Crystal  Symmetry  System  Method  Remark  Result  measured
Al7BN8  Cm  -  r2SCAN  signs depend on the cell's orientation  second harmonic generation (SHG) coefficient d11 3.29 pm/V; second harmonic generation (SHG) coefficient d33 0.51 pm/V; second harmonic generation (SHG) coefficient d12 -0.25 pm/V; second harmonic generation (SHG) coefficient d32 -0.09 pm/V; second harmonic generation (SHG) coefficient d31 0.05 pm/V; second harmonic generation (SHG) coefficient d13 0.01 pm/V  -
AgZn2InS4  I-42m  Ag vacancy (V_Ag)  DD-RSH-CAM  further charges may be stable  transition level (1−/1+) above E_v 0.13 eV; transition level (1−/1+) below E_c 2.62 eV  -
Ba2Tb2Co4O11  P2  -  r2SCAN+U  -  average volume of barium atoms by Bader partitioning 20.9 Å3; average volume of terbium atoms by Bader partitioning 13.3 Å3; average volume of cobalt atoms by Bader partitioning 8.1 Å3; average volume of oxygen atoms by Bader partitioning 11.6 Å3  -
Nb2Rh2In  P4/mbm  -  r2SCAN  -  indium 5p occupation number per atom 2.2; normalized first moment of the occupied In 5p projected density of states about E_F -3.40 eV  -
zircon-type YAsO4  I4_1/amd  substitutional Cl on the O site (Cl_O)  r2SCAN with HSE06 band edges  further charges may be stable  zero-phonon transition energy for hole capture by the q = -1 defect 3.50 eV; Franck-Condon shift d_FC for capture of a hole by a center of charge -1 1.28 eV; average vibrational quantum for hole capture by a center of charge -1 60 meV; Huang–Rhys factor S (lower bound, hole capture, q = -1) 21.3; classical nonradiative hole-trapping barrier (defect charge -1 before capture) 0.96 eV; luminescence peak if a centre of charge -1 captures a hole radiatively 2.21 eV  -
YPtGe  P6_3mc  -  PBEsol  -  B_0 115 GPa  -
LaMg2Al9  R-3m  (0001) surface, top layer half a layer of Mg, then Al  r2SCAN  -  vacuum work function 4.03 eV  -
Na2LiTeF  P4/mmm  -  HSE06  -  volume 18.8 A^3/atom  -
MgPbP2  I-42d  +2.4% uniaxial strain along [001]  r2SCAN  -  electron effective mass 0.09 m₀  -
C16H15Cl2NO2S  P-1  -  r2SCAN+rVV10  -  average volume of carbon atoms by Bader partitioning 10.6 Å3; average volume of hydrogen atoms by Bader partitioning 6.3 Å3; average volume of oxygen atoms by Bader partitioning 17.8 Å3; average volume of nitrogen atoms by Bader partitioning 10.8 Å3; average volume of sulfur atoms by Bader partitioning 5.9 Å3; average volume of chlorine atoms by Bader partitioning 29.5 Å3  -
ScInO2Cl2  Pmm2  -  r2SCAN+rVV10 shifted to the HSE06 gap  -  threshold energy for direct absorption of 1 per micrometer 5.28 eV; calculated absorption onset relative to the band gap 0.49 eV; threshold energy for direct absorption of 10 per micrometer 5.88 eV; absorption coefficient at 589 nm from direct transitions 0.00 per μm; ideal solar cell efficiency for a 0.5 μm thick absorber with direct absorption only 0.0 %  -
sperrylite (PtAs2)  -  -  SCAN  -  calculated VBM–CBM gap 0.40 eV  band gap = 0.8 eV (polycrystal, thermal gap, approximate, sintered sample, from 700-1000 K data, resistivity vs temperature)
Ca2MgMn2As2O2  I4/mmm  -  r2SCAN  -  volume 16.2 A^3/atom  -
BaMn2(PO4)2  R-3  -  r2SCAN+U  -  G 41.5 GPa; Young's modulus of elasticity 104 GPa; ν 0.26; density ρ 4.41 g/cm3; bulk modulus −V(∂P/∂V) 61.7 GPa; elastic anisotropy (universal index) 0.98  -
LaV2Si2C  P4/mmm  -  HSE06  -  ΔE_f -0.70 eV/atom  -
HgWO4  C2/c  -  r2SCAN+rVV10  -  ΔE_f -1.74 eV/atom  formation enthalpy = -937 kJ/mol (298 K)
ordered InP0.6As0.2Sb0.2  Cm  +1.5% biaxial strain parallel to (001)  PBEsol  -  softest optical mode frequency at q = 0 (negative if unstable) 41.67 cm⁻¹  -
Ca2Ni3CuP4  P-4m2  -  r2SCAN  -  orbital-resolved DOS at E_F for Ca 3d (eV⁻¹ per Ca atom) 0.15; orbital-resolved DOS at E_F for Ni 3d (eV⁻¹ per Ni atom) 0.47; orbital-resolved DOS at E_F for Cu 3d (eV⁻¹ per Cu atom) 0.15; orbital-resolved DOS at E_F for P 3p (eV⁻¹ per P atom) 0.28  -
B2 LaIn  -  -  r2SCAN  -  temperature coefficient of resistance (TCR) at room temperature 0.34 % per K; resistivity ρ at T = 77 K 11 uOhm cm; resistivity of a 8 nm nanowire along the most favorable of the three axes at room temperature 87 uOhm cm; 300 K current-weighted mean free path of conduction electrons 8.8 nm; Drude relaxation time at room temperature 11 fs; electronic thermal conductivity from the Wiedemann–Franz law at room temperature 16 W m⁻¹ K⁻¹  -
CsK2YbP2O8  P-3m1  -  r2SCAN  4f levels left out  calculated width of the largest electronic gap close to E_F 6.226 eV; calculated E_LUMO − E_HOMO 0.000 eV  -
AgMgGaSe3  Cm  H interstitial (H_i), growth conditions giving the lowest defect formation energy  r2SCAN+rVV10 with HSE06 band edges  -  defect formation energy ΔH_D,q (q = +1, E_F = E_V) 0.80 eV; defect formation energy ΔH_D,q (q = -1, E_F = E_V) 2.70 eV  -
Sr2RhPd3In4  P-4m2  -  r2SCAN  -  B_0 77 GPa  -
La12OCl34  P-1  -  an estimate of Ce³⁺'s light (r2SCAN+U ΔSCF and a learned potential's force constants, scaled to measurement)  -  predicted energy of the 5d–4f luminescence of Ce³⁺ 3.16 eV  -
Sn3GeTe4  R3m  -  HSE06  -  calculated E_g^dir 0.33 eV; calculated band gap with SOC 0.18 eV  -
Zr3TiS8  R-3m  sheet, 3 layers  rVV10  -  cleavage energy E_cl 0.37 J/m²  -
orthorhombic Cs2SO4  -  -  PBEsol  the highest polar mode's  zone-center TO phonon frequency 1106 cm⁻¹  -
CdIn5O8  F-43m  -  r2SCAN  -  B_0 146 GPa  -
ZnMoN2  P6_3mc  at T = 600 K  r2SCAN  -  median free path of the heat carriers 11 nm; median velocity of the phonons responsible for heat conduction 4.0 km/s; thermal-conductivity-weighted median phonon lifetime 2.2 ps  -
LaRhPtAl2  P4/nmm  -  r2SCAN  -  interband part of Im ε(ω) at a photon energy of 0.5 eV 58; interband part of Im ε(ω) at a photon energy of 0.75 eV 51; interband part of Im ε(ω) at a photon energy of 1 eV 46; interband part of Im ε(ω) at a photon energy of 1.25 eV 30; interband part of Im ε(ω) at a photon energy of 1.5 eV 22; interband part of Im ε(ω) at a photon energy of 2 eV 16  -
PtAu2  I4/mmm  -  r2SCAN  -  D(E) averaged from about 0.2 eV below to about 0.2 eV above E_F 0.382 states/eV per atom; ⟨v_F⟩ 9.015 10⁵ m/s; directionally averaged bare plasma frequency 7.223 eV; intraband plasma energy for polarisation parallel to the basal plane 7.444 eV; free-carrier plasma energy in the c direction 6.758 eV; orientation-averaged ρλ product 8.892 10⁻¹⁶ Ω m²  -
Ca2NF  Fd-3m  substitutional C on the N site (C_N), growth conditions giving the lowest defect formation energy  r2SCAN with HSE06 band edges  further charges may be stable  defect formation energy ΔH_D,q (q = 0, E_F = E_V) 2.03 eV; defect formation energy ΔH_D,q (q = -1, E_F = E_V) 4.12 eV  -
La2Cu4AlGe3  P-4m2  -  r2SCAN  -  wavelength at the reflectance minimum 400 nm; dip reflectance 45 %  -